First-principles data

1. tetragonal NbTi4N5 (I4/mmm): DFT (r2SCAN) bulk modulus B 302 GPa
2. SrSn2Te3 (P-3m1): DFT (r2SCAN) bulk modulus B 40 GPa
3. CuMg2InSe4 (I-42m): DFT (r2SCAN) bulk modulus B 55 GPa
4. tetragonal Ca4SnS5 (I4/mmm): DFT (r2SCAN) bulk modulus B 61 GPa